DFT results

compound	space group	functional	result
NbKN2	I-42d	r2SCAN	volume of the unit cell (Z = 4) 292.6 Å³
Ga3AlAs4	Pm-3m	PET-OMAD-S (machine-learned potential)	volume of the conventional unit cell 148.1 Å³; number of formula units Z 1
In9Ni2K	P6/mmm	LDA	volume of the conventional unit cell 272.5 Å³; number of atoms in the cell 12; volume per atom 22.71 Å³
Zn4O3S	I-42m	r2SCAN	conventional cell volume 215.5 Å³; number of formula units Z 2; volume per atom 13.47 Å³
CaTl2Se2O8	R-3m	SevenNet-0 (machine-learned potential)	volume of the conventional unit cell (hexagonal axes) 696.3 Å³; number of formula units Z 3
TiInMnTe3	P21/m	r²SCAN+rVV10	unit cell volume (12 atoms) 326.4 Å³; volume per atom 27.20 Å³
NiMg2SrF8	P2/m	PBEsol	unit-cell volume 153.4 Å³; number of formula units Z 1; volume per atom 12.78 Å³
MnRb2F4	Fmmm	PBEsol	unit cell volume (Z = 4) 491.6 Å³
AlNbPd2	P4/mmm	r2SCAN	unit cell volume 60.36 Å³; number of atoms in the cell 4; volume per atom 15.09 Å³
CeSH	P63/mmc	MACE-MPA-0 (machine-learned potential)	conventional cell volume 98.64 Å³; number of atoms in the cell 6
Ba3GaB3O9	R-3	r2SCAN	conventional cell volume (hexagonal axes, 96 atoms) 1260 Å³
RbCsS2	Imm2	LDA	conventional cell volume 291.2 Å³; number of formula units Z 2
BiAu2AgCa4	R-3m	PBEsol	unit cell volume (hexagonal axes) 604.9 Å³; number of formula units Z 3; volume per atom 25.20 Å³
VAsCl	P3m1	PBE+D3(BJ)	unit cell volume 156.3 Å³; number of formula units Z 3; volume per atom 17.37 Å³
Nb2Ta8Hf	C2/m	r2SCAN	unit-cell volume 404.6 Å³; number of atoms in the cell 22; volume per atom 18.39 Å³
ZnHg2F8	P-1	r²SCAN+rVV10	volume of the conventional unit cell (11 atoms) 144.8 Å³